Calculated properties

At the perturbation theory (r²SCAN) level, BeAg2GeTe4 (I-4) (temperature: 900, bands: hse06, carriers: holes, doping: 19) shows a high-frequency dielectric constant used as input to AMSET of 11.3.

According to perturbation theory (r²SCAN), In4Y4O11 (P1) has a high-frequency dielectric constant used as input to AMSET of 5.2.

At the perturbation theory (r²SCAN) level, In3ZnAsSe4 (P1) shows a high-frequency dielectric constant used as input to AMSET of 7.6.

At the perturbation theory (r²SCAN) level, Sn2PbGeTe4 (Cm) (temperature: 600, bands: hse06, carriers: electrons, doping: 19) shows a high-frequency dielectric constant used as input to AMSET of 34.4.